Simulation summary

Compound & Space group & System & Theory & Remark & Theoretical VBM–CBM gap [eV] \\
\hline
CrTa4NbB6 & P2/m & on the lattice of CrTa4NbC6 & r²SCAN & - & 0.0 \\
GaCuP$_2$Cl$_4$ & Ccce, orthorhombic & - & HSE06 & - & 4.2 \\
CaC$_5$H$_2$O$_4$N$_2$·H$_2$O & P2$_1$/c, monoclinic & - & r²SCAN & - & 3.1 \\
ordered NiBr$_{0.5}$Cl$_{1.5}$ & P1, triclinic & ordering with P1 symmetry, 36% of pairs unlike & rVV10 & doubtful: it relaxed to a cell whose proportions differ from the given one's by over 8% & 0.0 \\
FeWTa$_2$ & P4/mmm, tetragonal & - & HSE06 & - & 0.0 \\
P$_2$WO$_8$ & P-3m1, trigonal & free-standing 2D crystal, number of layers: 2 & HSEsol & - & 2.9 \\
AgRb$_3$O$_3$ & P-1, triclinic & - & HSE06 & - & 2.9 \\
MoAg$_2$I$_4$O$_{14}$ & C2/c, monoclinic & geometry optimized with r2SCAN & PBE0 & - & 3.9 \\